Formula	Symmetry	Theory	Result
Bi1 Ir1 Te1	P2₁/c, monoclinic	r2SCAN+rVV10	unit-cell volume (12 atoms) 291.6 Å³
Ag1 Hf5	P4/mmm, tetragonal	TM	unit-cell volume 125.3 Å³; number of atoms in the cell 6; volume per atom 20.88 Å³
B1 Ni3	Pnma, orthorhombic	r2SCANh	unit-cell volume 144.8 Å³; number of formula units Z 4
Mn1 Nb8	I4/mmm, tetragonal	r2SCAN	unit-cell volume 308.8 Å³; number of formula units Z 2; volume per atom 17.16 Å³
Cl3 Cs2 F1 H2	Fmm2, orthorhombic	PET-OMat-S (machine-learned potential)	unit-cell volume (32 atoms) 944.7 Å³
C16 Hf31 N16	R3m, rhombohedral	r2SCAN	unit-cell volume (hexagonal axes) 2310 Å³; number of formula units Z 3
F2 Fe1	C2/m, monoclinic	r2SCAN+U	unit-cell volume 377.4 Å³; number of atoms in the cell 30
C1 Fe1 O6 Se1 Tl1	R3, rhombohedral	r2SCAN+U+rVV10	unit-cell volume (hexagonal axes) 412.2 Å³; number of atoms in the cell 30